{"compound": "KTlAl2O4", "space_group": "P2221", "method": "r2SCAN", "volume of the unit cell [Å³]": 236.6, "number of atoms in the cell": 16, "volume per atom [Å³]": 14.79}
{"compound": "tetragonal CuPbTi2", "space_group": "P4/mmm, no. 123", "method": "PBEsol", "cell volume (Z = 1) [Å³]": 66.59, "volume per atom [Å³]": 16.65}
{"compound": "KHgAs", "space_group": "P63/mmc", "method": "PET-MAD-S 1.6 (machine-learned potential)", "unit-cell volume [Å³]": 178.4, "number of atoms in the cell": 6}
{"compound": "Ti2ON2", "space_group": "P1", "method": "r2SCAN", "cell volume V (Z = 8) [Å³]": 418.8}
{"compound": "hexagonal NbO", "space_group": "P-6m2, no. 187", "method": "HSE06", "volume of the conventional unit cell (Z = 1) [Å³]": 21.90, "volume per atom [Å³]": 10.95}
{"compound": "cubic PPdZn", "space_group": "F-43m, no. 216", "method": "HSE06", "volume of the conventional unit cell (12 atoms) [Å³]": 189.7, "volume per atom [Å³]": 15.81}
{"compound": "orthorhombic Au2GaPb2", "space_group": "Cmc2_1, no. 36", "method": "r2SCAN", "cell volume (Z = 4) [Å³]": 516.1}
{"compound": "GeSi2", "space_group": "I-4m2", "method": "PET-OMAD-S (machine-learned potential)", "conventional cell volume (Z = 4) [Å³]": 249.5, "volume per atom [Å³]": 20.79}
{"compound": "rhombohedral Fe3GeZn2", "space_group": "R-3m, no. 166", "method": "PBEsol", "cell volume (hexagonal axes) [Å³]": 230.5, "number of atoms in the cell": 18}
{"compound": "antifluorite Na2O", "method": "PBEsol", "unit cell volume (Z = 4) [Å³]": 169.0}
{"compound": "tetragonal OsRuSi2", "space_group": "P4/mmm, no. 123", "method": "LDA", "unit cell volume (Z = 1) [Å³]": 49.10}
{"compound": "NdBi3O4Cl4", "space_group": "Pmm2", "method": "r2SCAN", "unit cell volume [Å³]": 227.9, "number of atoms in the cell": 12}
{"compound": "LiO4Ti2 spinel", "method": "r2SCAN", "unit cell volume (56 atoms) [Å³]": 592.7, "volume per atom [Å³]": 10.58}
{"compound": "hexagonal Cl2IK3", "space_group": "P-6m2, no. 187", "method": "optB88-vdW", "unit cell volume (6 atoms) [Å³]": 207.4, "volume per atom [Å³]": 34.57}
{"compound": "Co2NiPt3Si6", "space_group": "Pm", "method": "BEEF-vdW", "unit cell volume (Z = 1) [Å³]": 158.1}
{"compound": "tetragonal Bi4Ni4Ti3", "space_group": "I-42m, no. 121", "method": "SevenNet-0+D3(BJ) (machine-learned potential)", "unit cell volume (Z = 2) [Å³]": 425.6}
{"compound": "Mo", "space_group": "Im-3m", "method": "r2SCAN-L", "cell volume V [Å³]": 31.60, "number of atoms in the cell": 2, "volume per atom [Å³]": 15.80}
{"compound": "tetragonal AgC2K", "space_group": "P4/mmm, no. 123", "method": "rMS-RPBEl", "conventional cell volume (4 atoms) [Å³]": 106.1}
{"compound": "CsSiPTe", "space_group": "Cc", "method": "r2SCAN+rVV10", "volume of the unit cell [Å³]": 563.2, "number of formula units Z": 4, "volume per atom [Å³]": 35.20}
{"compound": "cubic FLaO", "space_group": "F-43m, no. 216", "method": "r2SCAN", "conventional cell volume [Å³]": 188.8, "number of formula units Z": 4}
{"compound": "tetragonal AuGe2Zr", "space_group": "P4/nmm, no. 129", "method": "r2SCAN+D3(BJ)+SOC", "cell volume V (8 atoms) [Å³]": 142.2}
{"compound": "rhombohedral Al3As4Ga2Sb", "space_group": "R3m, no. 160", "method": "PBEsol", "unit cell volume (hexagonal axes) [Å³]": 719.4, "number of formula units Z": 3}
{"compound": "orthorhombic AgCa8CuPd6", "space_group": "Fmm2, no. 42", "method": "r2SCAN", "volume of the conventional unit cell [Å³]": 1524, "number of atoms in the cell": 64, "volume per atom [Å³]": 23.82}
{"compound": "Rb3La2PaS6", "space_group": "C2/m", "method": "r2SCAN+rVV10", "volume of the conventional unit cell (Z = 2) [Å³]": 704.4}
{"compound": "orthorhombic PRhTi", "space_group": "Pnma, no. 62", "method": "PBEsol", "unit cell volume (Z = 4) [Å³]": 161.2}
{"compound": "La2Sb4O8BrCl", "space_group": "I4/mmm", "method": "r2SCAN", "unit-cell volume [Å³]": 543.8, "number of atoms in the cell": 32}
{"compound": "monoclinic CuNiY2", "space_group": "P2_1/m, no. 11", "method": "r2SCAN", "unit cell volume (8 atoms) [Å³]": 165.8}
{"compound": "W5RuNi2", "space_group": "P-4m2", "method": "PBEsol", "unit cell volume [Å³]": 113.0, "number of atoms in the cell": 8, "volume per atom [Å³]": 14.13}
{"compound": "pseudowollastonite-type O3SiSr", "method": "r2SCAN", "unit-cell volume (60 atoms) [Å³]": 897.4}
{"compound": "C15 Al2Y", "method": "optB88-vdW", "unit cell volume (Z = 8) [Å³]": 486.3, "volume per atom [Å³]": 20.26}
{"compound": "CaPt2In", "space_group": "P63/mmc", "method": "PBEsol", "unit-cell volume [Å³]": 159.0, "number of formula units Z": 2}
{"compound": "tetragonal BiSn", "space_group": "I-4m2, no. 119", "method": "PBE", "unit cell volume [Å³]": 126.3, "number of atoms in the cell": 4}